Simulation summary

Formula	Space group	Theory	Remark	Best power factor with holes, as a mean over directions, by a model fitted to full matrix elements [μW/(cm K²)]
chalcopyrite-type LiPN2	-	a model fitted to full electron-phonon transport (PBEsol, on bands fitted to HSE06's)	not converged	31
TiRb2TeO6	R3	a model fitted to full electron-phonon transport (PBEsol, on bands fitted to HSE06's, with spin-orbit coupling)	-	1.0